First-principles data

With PBEsol, we obtain for orthorhombic Zr₂NbB₄ (Immm, orthorhombic) a unit cell volume of 158.3 Å³ and a number of atoms in the cell of 14.
With MACE-MPA-0 (machine-learned potential), we obtain for LuTiZr6 (P-6m2) a volume of the conventional unit cell of 183.8 Å³, a number of formula units Z of 1 and a volume per atom of 22.98 Å³.
With optB86b-vdW, we obtain for FeB-type zirconium monogermanide a cell volume V of 151.0 Å³ and a number of atoms in the cell of 8.
With SevenNet-l3i5 (machine-learned potential), we obtain for rhombohedral copper thiogallate (CuGaS₂) (R-3m, rhombohedral) a volume of the conventional unit cell (hexagonal axes, 12 atoms) of 191.7 Å³ and a volume per atom of 15.98 Å³.